DFT results

Q: What does r2SCAN+D4 give for H3LiO4Si in Pc?
A: The total magnetic moment per formula unit is 0.00 μB.

Task: estimate the r2SCAN+rVV10 result for Ac2S3SrTe3 in Pmmn.
Answer: total magnetic moment per formula unit 0.00 μB

Task: estimate the DFT-r2SCAN result for Cu7MgRh6O14 in P-1 (remark: the magnetic order is undecided).
Answer: total magnetic moment per formula unit 0.00 μB

Q: What does r2SCAN+rVV10 give for Co3Ni2Zn in C2/m?
A: The total magnetic moment per formula unit is 6.28 μB.

Q: What does r2SCAN+rVV10 give for F3LiRa in Pm-3m?
A: The total magnetic moment per formula unit is 0.00 μB.

Task: estimate the HSEsol result for caesium silver antimony chloride double perovskite in Fm-3m.
Answer: total magnetic moment per formula unit 0.00 μB

Q: What does r2SCAN+rVV10 give for Fe2HgSe4 in I-42m (remark: the magnetic order is undecided)?
A: The total magnetic moment per formula unit is 0.00 μB.

Task: estimate the DFT-r2SCAN result for BaCaSr4 in P-3m1.
Answer: total magnetic moment per formula unit 0.00 μB

Q: What does r2SCAN+U give for CoF6Fr in P-1?
A: The total magnetic moment per formula unit is 0.00 μB.

Q: What does DFT-PBE give for Co4GeSi3 in R3?
A: The total magnetic moment per formula unit is 0.00 μB.

Task: estimate the DFT-r2SCAN result for FeO6RuSr2 in C2/m (remark: other calculations of this phase find no net moment).
Answer: total magnetic moment per formula unit 7.56 μB

Task: estimate the DFT-r2SCAN result for FeMn3Ti4 in Im-3m.
Answer: total magnetic moment per formula unit 3.31 μB

Q: What does optB86b-vdW give for boron monoselenide (BSe) in R-3m?
A: The total magnetic moment per formula unit is 0.00 μB.

Task: estimate the DFT-r2SCAN result for Al5CoFe2 in P4/mmm (remark: the magnetic order is undecided).
Answer: total magnetic moment per formula unit 0.65 μB

Task: estimate the DFT (LDA) result for MnPd in Pm-3m (remark: not the ground state).
Answer: total magnetic moment per formula unit 4.33 μB

Q: What does DFT-r2SCAN give for AgIn2SbTe2 in I-4m2?
A: The total magnetic moment per formula unit is 0.00 μB.